{"compound": "P31c Si3N4(10-10) on Pm-3m LaAlO3(110)", "method": "r2SCAN+rVV10", "ideal work of separation [J/m²]": 3.30, "shortest distance across the interface [Å]": 1.65, "interfacial dipole shift [eV]": 3.27}
{"compound": "NaBr (110) [Fm3̄m] covered by Al₂O₃ (0001) [R3̄c]", "method": "r2SCAN+rVV10", "ideal work of separation [J/m²]": 1.01, "shortest distance across the interface [Å]": 2.29, "interfacial dipole shift [eV]": -0.28}
{"compound": "Fm-3m ZrO2(110) on R-3m CuCrO2(1-102)", "method": "r2SCAN+rVV10", "ideal work of separation [J/m²]": 1.46, "shortest distance across the interface [Å]": 1.89, "interfacial dipole shift [eV]": -1.34}
{"compound": "Sr₂Ge (100) [Pnma] covered by BeSiN₂ (010) [Pna2₁]", "method": "r2SCAN+rVV10", "ideal work of separation [J/m²]": 1.48, "shortest distance across the interface [Å]": 2.40, "interfacial dipole shift [eV]": 2.06}
{"compound": "Ag₂O (110) [Pn3̄m] covered by Ta (110) [Im3̄m]", "method": "r2SCAN+rVV10", "remark": "this method failed a lab check: work of separation", "ideal work of separation [J/m²]": 5.46}
{"compound": "Pm-3m PdCu3(110) on Cmcm ScGe2(010)", "method": "r2SCAN+rVV10", "ideal work of separation [J/m²]": 3.31, "shortest distance across the interface [Å]": 2.48, "work function of the film minus that of the substrate [eV]": 1.65}
{"compound": "P-3m1 Hf2N2S(01-11) on P42/nmc ZrO2(100), fit 3", "method": "r2SCAN+rVV10", "ideal work of separation [J/m²]": 1.75, "shortest distance across the interface [Å]": 2.08, "interfacial dipole shift [eV]": 1.56}
{"compound": "Cu₃Al (001) [Pmmn] covered by SrTl (111) [Pm3̄m]", "method": "r2SCAN+rVV10", "ideal work of separation [J/m²]": 1.88, "shortest distance across the interface [Å]": 2.64, "work function of the film minus that of the substrate [eV]": -1.34}
{"compound": "SrBiO₃ (010) [P2₁/c] covered by RbErS₂ (101̄4) [R3̄m]", "method": "r2SCAN+rVV10", "ideal work of separation [J/m²]": 1.03, "shortest distance across the interface [Å]": 1.68, "interfacial dipole shift [eV]": -0.509}
{"compound": "ZrSi (010) [Cmcm] covered by YPt₂ (100) [Fd3̄m]", "method": "r2SCAN+rVV10", "ideal work of separation [J/m²]": 3.72, "shortest distance across the interface [Å]": 2.47, "work function of the film minus that of the substrate [eV]": -0.07}
{"compound": "ZnTiO₃ (0001) [R3̄] covered by ThIr₅ (0001) [P6/mmm]", "method": "r2SCAN+rVV10", "remark": "this method failed a lab check: work of separation", "ideal work of separation [J/m²]": 2.26}
{"compound": "Fm-3m Cu(100) on C2/m Ta2Te3(20-1), fit 2", "method": "r2SCAN+rVV10", "ideal work of separation [J/m²]": 1.10, "shortest distance across the interface [Å]": 2.55, "work function of the film minus that of the substrate [eV]": -0.158}